Within r²SCAN+rVV10, CsRb2As2Cl9 (P-3m1) is found to have a net moment of 0.00 μB/formula unit.

NaNdTiO4 (P-421m) was studied in r²SCAN (remark: 4f moments left out), where its net moment equals 0.00 μB/formula unit.

YNi4Sb2 (P42/mnm) was studied in r²SCAN, where its net moment equals 0.00 μB/formula unit.

Within TASK, K2MnBr4 (I4/mmm) (remark: not the ground state) is found to have a net moment of 5.00 μB/formula unit.